Sr2Ir2GaGe [P4mm] by r²SCAN -> conventional cell volume 140.4 Å³, number of atoms in the cell 6, volume per atom 23.39 Å³